DFT results

Within r²SCAN+rVV10 and r²SCAN, Ba2 F2 Te2 Zn1 (P$\bar{4}$m2) is found to have an effective LO phonon energy ħω_LO of 26 meV.

Bi3 Pd12 Te1 (P4/mmm) was studied in r²SCAN, where its distance between the nearest palladium and bismuth atoms equals 2.84 angstrom, its nearest-neighbour spacing d(Pd–Pd) equals 2.86 angstrom and its distance between the nearest palladium and tellurium atoms equals 2.88 angstrom.

At2 Ge1 La2 (R$\bar{3}$m) was studied in HSE06, where its calculated E$_{g}$^dir equals 0.74 eV, its calculated E$_{g}$^SOC equals 0.37 eV and its calculated smallest direct gap including spin–orbit coupling (SOC) equals 0.64 eV.

Co2 O7 Sc2 (I4$_{1}$/a) was studied in r²SCAN+U, where its CBM effective mass equals 1.00 m0.

Within HSE06+SOC, holes in Mo2 Se2 Te4 W1 (P3m1) is found to have a thermoelectric power at 600 K and a carrier density of 1e+18 cm⁻³ of 572 uV/K, a thermoelectric power at 600 K and a carrier density of 1e+19 cm⁻³ of 402 uV/K, a thermoelectric power at 600 K and a carrier density of 1e+20 cm⁻³ of 209 uV/K and a thermoelectric power at 600 K and a carrier density of 1e+21 cm⁻³ of 87 uV/K.

a film of CaS(100) on ThOS(001) was studied in r²SCAN+rVV10, where its work of separation per unit area equals 1.01 J m⁻², its d$_{min}$ (film–substrate) equals 2.70 angstrom and its interface dipole potential step ΔV equals -1.29 eV.

Within r²SCAN, a (10$\bar{1}$2) slab of aluminum phosphate (P6$_{2}$22) (O termination above O, from the bulk band edges) is found to have a conduction band minimum below the vacuum level of 3.10 eV.

A (001) slab of As1 K1 Mn1 (P4/nmm) (K termination above As) was studied in r²SCAN+rVV10 (remark: The ionisation energy lies outside the usual range, so it may be wrong), where its local magnetic moment of the topmost Mn atoms equals 4.05 Bohr magnetons.

ThP2S6 (P42/m) (at 600 K) was studied in r²SCAN+rVV10, where its median free path of the heat carriers equals 29 nm, its median group speed of heat-conducting phonon modes equals 1.9 km/s and its median relaxation time of heat-carrying phonons equals 13 ps.

Within rVV10, At6 F3 La2 Y1 (Cm) is found to have an E$_{form}$ of -2.41 eV/atom.

B6 Ni21 Si2 (Fm$\bar{3}$m) was studied in r²SCAN, where its B$_{0}$ equals 250 GPa.

Within r²SCAN shifted to the HSE06 gap+SOC, Br3 Rb1 Tl2 (Immm) is found to have a real part of the refractive index for E ∥ a at 589 nm of 2.11, an index of refraction along b at a wavelength of 589 nm of 2.15 and an index of refraction for c-polarized light (589 nm) of 2.10.